formula; symmetry; method; remark; total spin moment per formula unit [μB]
Fe2CoNi5; Cmmm; DFT-LDA; another spin order may be lower; 10.06